DFT results

TlYS2 [R-3m] (carriers: electrons) was studied in PBEsol, with HSE06's band energies, where its acoustic phonons' share of the electrons' resistance, to the nearest 5% equals 15 % and its electrons' density-of-states mass on HSE06's bands equals 2.08 mₑ.